DFT results

Pd$_6$Pt$_2$In [Immm] by HISS -> calculated energy gap 0.00 eV
(001)-oriented FePdSb$_4$ surface [P2$_1$/c], thickness t = 12.8 Å by DFT (PBEsol) -> γ$_{surf}$ 0.51 J/m2
melt-quenched amorphous Ta$_{0.59}$Y$_{0.35}$Ti$_{0.06}$O$_{2.12}$ by r2SCAN+rVV10 (remark: a learned potential made the glass; this method failed its lab check; its conductivities tend to be low) -> thermal conductivity at 100 K from Allen-Feldman theory 0.398 W/(m K), thermal conductivity at 150 K from Allen-Feldman theory 0.541 W/(m K), thermal conductivity at 200 K from Allen-Feldman theory 0.644 W/(m K), thermal conductivity at 250 K from Allen-Feldman theory 0.719 W/(m K), thermal conductivity at 400 K from Allen-Feldman theory 0.842 W/(m K), thermal conductivity at 500 K from Allen-Feldman theory 0.881 W/(m K)
(110)-oriented Cu2Sb-type MnFeAs surface, half a plane of Fe termination above MnAs by DFT (r2SCAN) -> azimuthally averaged tensile surface stress 1.1 N/m
SrCd$_2$O$_3$ [Immm] by DFT (PBEsol) -> lowest zone-centre optic mode frequency (negative when imaginary) -130.4 cm⁻¹
CsBe$_4$As$_3$ [P4/mmm] by mBEEF -> electron effective mass m* 0.25 mₑ
Ca$_6$TeSe$_5$ [C2/m], at T = 300 K by r2SCAN+rVV10 -> κ$_L$,a 7.9 W/(m K), lattice thermal conductivity κ$_l$ in the b direction 7.5 W/(m K), κ$_L$,c 8.2 W/(m K)
Sr2ZnTaO6 [C2/m] by DFT (r2SCAN) -> μ$_{0M}$ 0.092 T, P(E$_F$) -87 %
C$_8$H$_2$O$_4$Br$_4$ [C2/m] by r2SCAN+rVV10 -> per-atom electron population of the occupied Br(4p) states 5.0, barycentre of the filled part of the Br 4p band referenced to the valence band edge E$_v$ -2.30 eV
SrScBS$_4$ [P2$_1$/m] by DFT (r2SCAN) -> energy above hull (E$_{hull}$) 81 meV atom⁻¹, cohesive energy E$_c$ 5.03 eV atom⁻¹, density 3.23 g cm⁻³
(101)-oriented WPt$_3$Cu$_2$ surface [P4/mmm], thickness t = 5.4 Å by DFT (r2SCAN) -> work function φ 5.25 eV
Rb2Y2NpSe6 [C2/m] by r2SCAN+rVV10 -> electron effective mass along the a axis 3.5 mₑ, electron effective mass along b 4.9 mₑ
Ba$_2$CuCr$_2$F$_{14}$ [C2/c] by r2SCAN+U -> main component V$_{zz}$ of the EFG tensor at Ba -6.85 ×10²¹ V/m², electric field gradient asymmetry η at the barium nucleus 0.61, absolute value of the nuclear quadrupole coupling constant of barium 39.1 MHz, highest Ba NQR frequency 20.7 MHz, main component V$_{zz}$ of the EFG tensor at Cu -16.0 ×10²¹ V/m², electric field gradient asymmetry η at the copper nucleus 0.68
amorphous In95Zn5 oxide by r2SCAN+rVV10 (remark: a learned potential made the glass) -> density 6.80 g cm⁻³
Ba$_5$Ag$_6$C$_{32}$ [C2/m] by r2SCAN+rVV10 -> elongation of the Wulff shape 1.04, Wulff shape flatness 8.32, relative area of the most exposed facet family in the Wulff construction 82 %, average surface energy γ$_{avg}$ of the Wulff particle 0.57 J/m2
SrFe$_4$Ge$_6$ [I$\bar{4}$2m] by DFT (r2SCAN) -> formation enthalpy -0.03 eV atom⁻¹
Y$_2$FeZnO$_6$ [R$\bar{3}$], using the La$_2$FeZnO$_6$ cell parameters by DFT (PBEsol) (remark: without LO-TO splitting) -> highest optical phonon frequency at Γ 625 cm⁻¹
CaIrIn [Pnma] by DFT (r2SCAN) -> (ρλ)_max (worst transport axis) 19.8 ×10⁻¹⁶ Ω m²
spinel MgFe$_2$O$_4$ by DFT (r2SCAN) -> largest atomic magnetic moment 3.92 μ_B, μ$_{0M}$ 0.00 T, energy by which FM order is favored over the best competing order -26 meV per magnetic atom [measured: ordered moment = 2.48 μB (spinel, for Fe, Fe3+ on octahedral B site, 14 mol% Mg on A sites, neutron diffraction), saturation magnetisation = 0.138 T (spinel, 298 K)]
Na$_2$RhO$_2$F [P$\bar{3}$m1] by r2SCAN shifted to the HSE06 gap -> E$_{onset}$ (direct absorption, α = 1/μm) 3.49 eV, calculated absorption onset relative to the band gap 0.16 eV, E$_{onset}$ (direct absorption, α = 10/μm) 3.87 eV, 589 nm absorption coefficient due to k-conserving transitions 0.00 per μm, ideal solar cell efficiency η (thickness L = 0.5 μm, direct absorption) 1.2 %
Rh$_2$CuGe [P4/mmm] by DFT (r2SCAN) -> N(E$_F$) 0.55 per eV per atom
Mn$_3$CrO$_8$ [P6$_3$mc], at T = 600 K by r2SCAN+U -> κ$_{ph}$ 9.2 W/(m K), lattice thermal conductivity κ$_{pure}$ of isotopically pure material 9.2 W/(m K), lattice thermal conductivity including grain-boundary scattering (100 nm grains) 6.3 W/(m K), lattice component of thermal diffusivity 2.5 mm²/s, C$_V$ 3.70 MJ/(m³ K), anharmonic linewidth/frequency (heat-capacity-weighted, %) 1.6
Pd$_6$In$_2$B [Fm$\bar{3}$m] by DFT (r2SCAN) -> formation enthalpy -0.53 eV atom⁻¹
Au$_2$AgZn [Pm] by DFT (PBEsol) -> bulk modulus B$_0$ 141 GPa
CsRb$_2$PuBr$_5$ [Immm] by r2SCAN+rVV10 -> μ$_{0M}$ 0.19 T, P(E$_F$) 77 %
ZrOsP [P$\bar{6}$2m], neutral zirconium vacancy (VZr), zirconium-rich environment by DFT (r2SCAN) -> E$_f$ 2.89 eV
BaCdSbI [R$\bar{3}$m] by r2SCAN+rVV10 -> per-atom electron population of the occupied Ba(5p) states 6.0, barycentre of the filled part of the Ba 5p band referenced to the valence band edge E$_v$ -13.51 eV, per-atom electron population of the occupied Cd(4d) states 10, barycentre of the filled part of the Cd 4d band referenced to the valence band edge E$_v$ -8.66 eV, per-atom electron population of the occupied Sb(5s) states 1.8, barycentre of the filled part of the Sb 5s band referenced to the valence band edge E$_v$ -8.78 eV
MgNiRh$_4$Ga$_2$ [P4/mmm] by DFT (r2SCAN) -> per-atom electron population of the occupied Ga(4p) states 2.3, occupied Ga 4p band centre relative to E$_F$ -3.85 eV
(110)-oriented K$_8$Ag$_2$MoS$_8$ surface [C2] by DFT (r2SCAN) (remark: perhaps lowered by a distortion) -> γ$_{surf}$ 0.27 J/m2
(110)-oriented B2 LaMg surface [Pm$\bar{3}$m] by DFT (r2SCAN) -> work function φ 3.13 eV
Y$_2$Fe$_2$In [Cmmm] by DFT (r2SCAN) -> mean atomic volume 21.6 A^3/atom
Pr$_5$As$_2$O$_{10}$Cl [C2/m] by DFT (r2SCAN) -> d$_{NN}$(As–O) 1.76 Å, d$_{NN}$(Pr–O) 2.32 Å, d$_{NN}$(O–Cl) 3.29 Å